Calculated properties

According to r²SCAN, CaIrGe2 [Immm, No. 71] has a convex hull distance ΔE_hull of 23 meV/atom, a crystal binding energy relative to isolated atoms of 4.89 eV/atom, a DOS at the Fermi level of 0.51 per eV per atom, a Sommerfeld parameter γ from the bare DOS at EF of 4.84 mJ/(mol K²), a density of 8.10 g/cc and a formation energy per atom including spin-orbit coupling of -0.640 eV/atom. According to r2SCAN+rVV10, NiMnS4 [C2/m, No. 12] has a convex hull distance ΔE_hull of 85 meV/atom, a crystal binding energy relative to isolated atoms of 3.99 eV/atom, a DOS at the Fermi level of 0.21 per eV per atom, a Sommerfeld parameter γ from the bare DOS at EF of 2.94 mJ/(mol K²) and a density of 3.88 g/cc. At the r²SCAN level, CaYS2 [P4/mmm, No. 123] shows a convex hull distance ΔE_hull of 20 meV/atom, a crystal binding energy relative to isolated atoms of 5.37 eV/atom, a DOS at the Fermi level of 0.28 per eV per atom, a Sommerfeld parameter γ from the bare DOS at EF of 2.68 mJ/(mol K²) and a density of 3.68 g/cc. At the r²SCAN level, BaNi3Cu2 [P6/mmm, No. 191] shows a convex hull distance ΔE_hull of 93 meV/atom, a crystal binding energy relative to isolated atoms of 3.89 eV/atom, a DOS at the Fermi level of 0.74 per eV per atom, a Sommerfeld parameter γ from the bare DOS at EF of 10.50 mJ/(mol K²) and a density of 7.96 g/cc.